Q: What does r2SCAN+rVV10 give for the Mössbauer hyperfine parameters of 121Sb in orthorhombic SbSn<sub>3</sub> (C222, orthorhombic)?
A: The Sb IS vs. InSb is -2.42 mm/s, the nuclear quadrupole coupling constant of antimony is -3.72 mm/s, the V<sub>zz</sub>(Sb) is 8.48 ×10²¹ V/m² and the (V<sub>xx</sub> − V<sub>yy</sub>)/V<sub>zz</sub> at the Sb site is 0.13.

Task: estimate the r2SCAN+rVV10 result for the 121Sb Mössbauer spectrum of SrAuSbSe3 (P21/m).
Answer: Sb IS vs. InSb -6.14 mm/s, nuclear quadrupole coupling constant of antimony 6.02 mm/s, V<sub>zz</sub>(Sb) -13.7 ×10²¹ V/m² and (V<sub>xx</sub> − V<sub>yy</sub>)/V<sub>zz</sub> at the Sb site 0.15

Q: What does r²SCAN give for the Mössbauer hyperfine parameters of 121Sb in tetragonal Mn<sub>2</sub>Pt<sub>9</sub>Sb (P4/mmm, tetragonal)?
A: The Sb IS vs. InSb is 0.10 mm/s, the nuclear quadrupole coupling constant of antimony is -2.05 mm/s, the V<sub>zz</sub>(Sb) is 4.68 ×10²¹ V/m² and the (V<sub>xx</sub> − V<sub>yy</sub>)/V<sub>zz</sub> at the Sb site is 0.00.

Q: What does r2SCAN+rVV10 give for the Mössbauer hyperfine parameters of 121Sb in triclinic CdHK<sub>2</sub>S<sub>4</sub>Sb (P-1, triclinic)?
A: The Sb IS vs. InSb is -2.92 mm/s, the nuclear quadrupole coupling constant of antimony is 12.21 mm/s, the V<sub>zz</sub>(Sb) is -27.8 ×10²¹ V/m² and the (V<sub>xx</sub> − V<sub>yy</sub>)/V<sub>zz</sub> at the Sb site is 0.04.

Q: What does r²SCAN give for the Mössbauer hyperfine parameters of 121Sb in monoclinic SbZr<sub>5</sub> (C2/m, monoclinic)?
A: The Sb IS vs. InSb is 2.31 mm/s, the nuclear quadrupole coupling constant of antimony is 2.22 mm/s, the V<sub>zz</sub>(Sb) is -5.07 ×10²¹ V/m² and the (V<sub>xx</sub> − V<sub>yy</sub>)/V<sub>zz</sub> at the Sb site is 0.33.

Task: estimate the r²SCAN result for the 121Sb Mössbauer spectrum of Zr5Si2Sb (I4/mcm).
Answer: Sb IS vs. InSb 2.33 mm/s, nuclear quadrupole coupling constant of antimony -3.07 mm/s, V<sub>zz</sub>(Sb) 7.00 ×10²¹ V/m² and (V<sub>xx</sub> − V<sub>yy</sub>)/V<sub>zz</sub> at the Sb site 0.00